Computed values

| Formula | Space group | Case | Theory | Result |
|---|---|---|---|---|
| alpha-copper(II) arsenate(0 1 0) | P2_1/c | terminated by 2 O over Cu, from the bulk band edges | r²SCAN | surface electron affinity 5.63 eV |
| Ga9HfSc2 | P4/mmm | - | r²SCAN | bulk modulus 90 GPa |
| AlGa4InP6 | P3m1 | - | TASK | hole mass (harmonic mean over directions) 0.393 m_e |
| lithium magnesium phosphate | Pnma | - | r²SCAN | net magnetic moment 0.00 μB per atom |